Simulation summary

* tellurite (tellurium(IV) oxide), (001) facet, Te-terminated, with 2 O beneath: r2SCAN+rVV10 E_surf 0.37 J/m^2
* Bi1 Cs2 F6(111) surface [Fm3̄m], 5.4 Å film: LDA (remark: doubtful: it includes the strain energy of another functional's geometry) E_surf 0.12 J/m^2
* Mo3NiB3 [Cmcm], (130) surface, ending in 2 B over Mo2B: r²SCAN E_surf 3.04 J/m^2
* Co2 Pd1 Si2(100) surface [P4/mbm], 13.2 Å film: r2SCAN-L (remark: doubtful: it includes the strain energy of another functional's geometry) E_surf 2.16 J/m^2
* Nb5 Ta2(0001) surface [R3̄m], 19.9 Å film: HSE06 (remark: doubtful: it includes the strain energy of another functional's geometry) E_surf 2.88 J/m^2
* wurtzite FeN [P63mc], (11-20) surface, no spin: PBEsol E_surf 1.64 J/m^2
* C4 Mo1 Ta1 Zr2(112̄0) surface [R3m], 4.8 Å film: SevenNet-l3i5 (machine-learned potential) E_surf 2.72 J/m^2
* Na11Zr24N36 [Cm], (001) surface: r²SCAN E_surf 1.44 J/m^2
* Mg7Au2In [P4/mmm], (105) surface: r2SCAN+rVV10 E_surf 0.79 J/m^2
* Ag1 Au1 Sc1 Y1(110) surface [P4mm], 7.3 Å film: r2SCAN+SOC E_surf 1.15 J/m^2
* bismuth pyrotitanate(011) surface [Ima2]: r²SCAN E_surf 0.81 J/m^2
* Er1 Ir1 Si1(101) surface [Pnma], Er₂Si-terminated, with Ir beneath: r²SCAN E_surf 1.45 J/m^2
* Cs4 Sb10 Sn6 Zn7(022̄1) surface [R3c]: r²SCAN E_surf 0.41 J/m^2
* Fe1 Ga2 Hf6(112̄0) surface [P6̄2m]: r²SCAN E_surf 1.85 J/m^2
* Ni2 Ti3 W1(110) surface [P4/mmm], 8.7 Å film: r2SCAN+rVV10 E_surf 2.50 J/m^2
* rubidium tribromoplumbate(010) surface [Cmcm]: r2SCAN+rVV10 E_surf 0.27 J/m^2